Computed values

Formula, Symmetry, Method, Remark, Result
KInO2, "R-3m, #166", r2SCAN meta-GGA, -, unit cell volume (hexagonal axes) 173.8 Å³; number of atoms in the cell 12; volume per atom 14.48 Å³
NaCl-type YBi, -, r2SCAN+rVV10, -, conventional cell volume 249.6 Å³; number of formula units Z 4; volume per atom 31.20 Å³
LaRuC2, "Cmcm, #63", MACE-MPA-0 (machine-learned potential), -, unit cell volume 232.4 Å³; number of formula units Z 4; volume per atom 14.53 Å³
LaZr7Si8, "Cm, #8", r2SCAN meta-GGA, -, volume of the conventional unit cell (Z = 2) 595.2 Å³; volume per atom 18.60 Å³
PbZn2Se2Te, "Immm, #71", DFT (PBEsol), -, conventional cell volume (Z = 2) 281.4 Å³
In4GaAlNP5, Cm, r2SCAN meta-GGA, -, unit cell volume (24 atoms) 531.2 Å³
NaSnP, "R3m, #160", r2SCAN+rVV10, -, unit cell volume (hexagonal axes) 229.6 Å³; number of formula units Z 3; volume per atom 25.51 Å³
LaFeSi, "P4/nmm, #129", r2SCAN meta-GGA, -, unit cell volume (Z = 2) 120.6 Å³; volume per atom 20.10 Å³
TaW2C2, "P6_3/mmc, #194", DFT (PBEsol), -, unit cell volume (Z = 2) 123.0 Å³
Ruddlesden–Popper Sr4Ti3O10, -, r2SCAN+rVV10, -, conventional cell volume (34 atoms) 425.3 Å³; volume per atom 12.51 Å³
W3MoO12, Pmm2, SevenNet-l3i5 (machine-learned potential), -, cell volume V (16 atoms) 232.1 Å³
LiMgCoPb, "F-43m, #216", r2SCAN meta-GGA, doubtful, unit cell volume (Z = 4) 277.3 Å³
Nb4S3Se4Te, P3m1, optB88-vdW, -, unit cell volume (12 atoms) 271.4 Å³
YPtSb, F-43m, DFT (PBE), -, conventional cell volume 290.0 Å³; number of atoms in the cell 12; volume per atom 24.16 Å³
Au2BeGaPb, P4/nmm, r2SCAN meta-GGA, -, volume of the conventional unit cell (Z = 2) 188.5 Å³; volume per atom 18.85 Å³
Zr9C6As4, "R-3m, #166", r2SCAN meta-GGA, -, "unit-cell volume (hexagonal axes, Z = 3) 906.3 Å³"
Sr2CaBi2, "Cmc2_1, #36", DFT (PBEsol), -, volume of the conventional unit cell (Z = 4) 735.9 Å³
InAlGa3PAs4, "Cm, #8", PET-OMAD-S (machine-learned potential), -, unit-cell volume 464.5 Å³; number of atoms in the cell 20
La2Li2HfZrPt4, "C222, #21", r2SCAN+SOC, -, cell volume V 418.4 Å³; number of atoms in the cell 20; volume per atom 20.92 Å³
PtAgCu6, P4/mmm, r2SCAN meta-GGA, -, volume of the unit cell 101.7 Å³; number of formula units Z 1
alpha-Sn, Fd-3m, r2SCAN meta-GGA, -, unit cell volume (8 atoms) 283.0 Å³; volume per atom 35.37 Å³
MgMnSe2, "P-4m2, #115", r2SCAN meta-GGA, -, conventional cell volume 102.6 Å³; number of atoms in the cell 4
Cu3TaSe4, "P-43m, #215", DFT (PBE), -, unit cell volume 189.3 Å³; number of atoms in the cell 8
Ir8Rh, "I4/mmm, #139", r2SCAN meta-GGA, -, cell volume (18 atoms) 254.6 Å³
La4Ga2Sn5, "P2/m, #10", r2SCAN meta-GGA, -, volume of the unit cell (Z = 1) 314.2 Å³
Sn2PbSi5, Cmm2, GFN1-xTB (tight binding), -, conventional cell volume 410.3 Å³; number of formula units Z 2; volume per atom 25.64 Å³
zinc-blende SrTe, -, HSE06 hybrid DFT, -, conventional cell volume (8 atoms) 413.2 Å³
BaCoO2, Cmcm, MACE-MPA-0 (machine-learned potential), doubtful: it relaxed to a cell whose proportions differ from the given one's by over 8%, unit cell volume 278.0 Å³; number of atoms in the cell 16; volume per atom 17.37 Å³
Au2WSiTe5, P-1, r2SCAN+rVV10, -, unit cell volume (72 atoms) 1975 Å³; volume per atom 27.43 Å³
CdBeSeTe, "P3m1, #156", r2SCAN meta-GGA, -, unit cell volume 102.7 Å³; number of atoms in the cell 4
HfZr5W2Re10, R3m, r2SCAN meta-GGA, -, unit-cell volume (hexagonal axes) 946.6 Å³; number of atoms in the cell 54
PdLiIn2, "Fm-3m, #225", HSE06 hybrid DFT, -, volume of the unit cell 280.7 Å³; number of formula units Z 4; volume per atom 17.55 Å³